Crystal  Symmetry  Method  Remark  Result
FeHfF6  R-3m  MS-PBEl  another spin order may be lower  total moment μ_tot 4.0 μB per formula unit
BaNi2Si2  Cmcm  DFT (r2SCAN)  -  net magnetic moment 0.00 μB/formula unit
Ta2CrFe  Fm-3m  DFT (r2SCAN)  -  total magnetic moment per formula unit 0.00 μB
Hf2Si  I4/mcm  DFT (r2SCAN)  -  M_tot per f.u. 0.00 μ_B
RbCo5Ti5F36  P-1  r2SCAN+U  -  total magnetic moment 0.00 μB per formula unit
Ac1 K1 O4 Pd2  P4/mmm, tetragonal  DFT (r2SCAN)  -  total spin moment 0.00 μB per formula unit
FeCoB2  Amm2  DFT (LDA)  other calculations of this phase find no net moment  net magnetic moment 0.75 μB/formula unit
EuScO3  R-3  DFT (r2SCAN)  -  M_tot per f.u. 6.0 μ_B
Sc6Sn2O  Fm-3m  DFT (r2SCAN)  -  total magnetic moment 4.48 μB/formula unit
Cr1 Pb1 Pt6  P4/mmm, tetragonal  PBEsol+SOC  another spin order may be lower  net magnetic moment 2.8 μB per formula unit
Ba2 Mn3 O7 Sc1  Pmmm, orthorhombic  PBE+U  another spin order may be lower  magnetic moment 13.34 μB/formula unit
Cl8 O1 Sb2  P-1, triclinic  r2SCAN+D4  -  total spin moment 0.00 μB/formula unit
Ga3 Sn1 Te4  C2/m, monoclinic  r2SCAN+rVV10  -  magnetic moment per formula unit 0.00 μB
Hf3 Mn8 V1  P3m1, trigonal  DFT (r2SCAN)  -  total spin moment per formula unit 0.00 μB
La2 Ni17  R-3m, rhombohedral  HSE12s  -  magnetic moment 14.30 μB/formula unit
Mg1 O10 V4  Pmm2, orthorhombic  r2SCAN+U  -  net moment per formula unit 0.00 μB